## PdPt8B5 (C2/m)
r²SCAN results
bare intraband plasma frequency ħω_p: 3.78 eV
lowest unscreened intraband plasma energy over electric-field directions: 3.38 eV
lowest plasmon excitation energy: 22.53 eV
solar absorptance of an opaque sample: 44 %
luminous transmittance T$_{lum}$ for a 10 nm thin film: 28 %
width of the energy range where the principal components of Re ε differ in sign: 0.00 eV

## Ba2SnBi4 (I4/mmm)
r2SCAN+rVV10 results
bare intraband plasma frequency ħω_p: 5.55 eV
lowest unscreened intraband plasma energy over electric-field directions: 3.33 eV
lowest plasmon excitation energy: 10.37 eV
−Re(ε)/Im(ε) at a wavelength of 633 nm: 1.2
solar absorptance of an opaque sample: 27 %
luminous transmittance T$_{lum}$ for a 10 nm thin film: 40 %

## InTa$_2$Te$_4$ (Imm2)
r2SCAN+rVV10 results
bare intraband plasma frequency ħω_p: 1.85 eV
lowest unscreened intraband plasma energy over electric-field directions: 0.57 eV
lowest plasmon excitation energy: 16.90 eV
solar absorptance of an opaque sample: 63 %
luminous transmittance T$_{lum}$ for a 10 nm thin film: 34 %
width of the energy range where the principal components of Re ε differ in sign: 0.00 eV

## CaAgIn$_2$ (Cmcm)
r²SCAN results
bare intraband plasma frequency ħω_p: 4.40 eV
lowest unscreened intraband plasma energy over electric-field directions: 3.75 eV
lowest plasmon excitation energy: 11.28 eV
−Re(ε)/Im(ε) at a wavelength of 633 nm: 0.06
solar absorptance of an opaque sample: 37 %
luminous transmittance T$_{lum}$ for a 10 nm thin film: 20 %

## Pt5Cu3 (Cmmm)
r²SCAN results
bare intraband plasma frequency ħω_p: 5.43 eV
lowest unscreened intraband plasma energy over electric-field directions: 5.15 eV
lowest plasmon excitation energy: 22.42 eV
−Re(ε)/Im(ε) at a wavelength of 633 nm: 0.84
solar absorptance of an opaque sample: 25 %
luminous transmittance T$_{lum}$ for a 10 nm thin film: 22 %

## CaNi$_2$Al$_3$ (P6/mmm)
r²SCAN results
bare intraband plasma frequency ħω_p: 4.05 eV
lowest unscreened intraband plasma energy over electric-field directions: 3.28 eV
lowest plasmon excitation energy: 14.83 eV
−Re(ε)/Im(ε) at a wavelength of 633 nm: 0.65
solar absorptance of an opaque sample: 35 %
luminous transmittance T$_{lum}$ for a 10 nm thin film: 39 %

## YScPd$_4$Ga$_2$ (P-6m2)
r²SCAN results
bare intraband plasma frequency ħω_p: 4.94 eV
lowest unscreened intraband plasma energy over electric-field directions: 3.58 eV
lowest plasmon excitation energy: 12.28 eV
−Re(ε)/Im(ε) at a wavelength of 633 nm: 0.36
solar absorptance of an opaque sample: 39 %
luminous transmittance T$_{lum}$ for a 10 nm thin film: 45 %

## NiSnP (P2$_1$/c)
r²SCAN results
bare intraband plasma frequency ħω_p: 2.11 eV
lowest unscreened intraband plasma energy over electric-field directions: 1.68 eV
lowest plasmon excitation energy: 17.85 eV
solar absorptance of an opaque sample: 43 %
luminous transmittance T$_{lum}$ for a 10 nm thin film: 14 %
width of the energy range where the principal components of Re ε differ in sign: 0.00 eV